compound	space group	system	functional	remark	result	experimental value
Al2AsP	No. 31	ε_[010] = -1.2%, uniaxial	mBJ	-	computed min. direct gap 2.262 eV	-
Zn2HgSeTe2	Cm	-	Stillinger-Weber (force field)	-	lowest zone-center optical phonon frequency (negative if imaginary) 57.80 cm⁻¹	-
bcc W	-	-	DFT (PBE)	-	shear modulus (isotropic average) 150 GPa; polycrystalline Young's modulus E 387 GPa; ν_iso 0.289; C11 520 GPa; C12 198 GPa; C13 198 GPa	shear modulus = 151.4 GPa (single crystal, 298 K, same in all directions), Young's modulus = 415 GPa (polycrystal, annealed, 99.5 wt% W), Poisson's ratio = 0.28 (wire), C11 = 523 GPa (cubic, single crystal, 298 K, adiabatic), C12 = 198 GPa (bcc)
CuF6LiMg	No. 102	-	r2SCAN shifted to the HSE06 gap	-	refractive index n (λ → ∞) 1.59; optical dielectric constant 2.52; 589 nm refractive index 1.63; zero-frequency electronic birefringence Δn(0) 0.045; birefringence (λ = 589 nm) 0.049; Abbe number Vd 19	-
YGa in contact with 3C-SiC(001)	-	-	r2SCAN meta-GGA	-	interfacial energy σ 1.41 J/m^2	-
NbNi2ScSn2	No. 160	-	r2SCAN's bands fitted to HSE06's (with spin-orbit coupling)	-	Eg of the adopted band structure in HSE06 with spin-orbit interaction 0.60 eV	-
Pbam PbZrO3(001) on C2/m Ga2O3(100), fit 2	-	-	r2SCAN+rVV10	-	work of separation W_sep 1.90 J/m^2; shortest interatomic distance across the interface 1.97 angstrom; interface dipole Δ -1.34 eV	-
AgCa2Si3	No. 69	p-type transport	r2SCAN + spin-orbit coupling	The undoped crystal's own electrons and holes change the coefficient by 10 μV/K or more up to 10²¹ per cm³ at 300 K, up to 10²¹ at 600 K and up to 10²¹ at 900 K, and the second set's often at heavier doping and lower temperature too. Those values, of which some even have their sign reversed, hang on the overlap, and on giving electrons and holes the same relaxation time. r2SCAN can close a real gap. HSE06 gives these bands no gap	S (300 K, doping 1e+18 cm⁻³) -4 μV/K; S (300 K, doping 1e+19 cm⁻³) -4 μV/K; S (300 K, doping 1e+20 cm⁻³) -4 μV/K; S (300 K, doping 1e+21 cm⁻³) -1 μV/K	-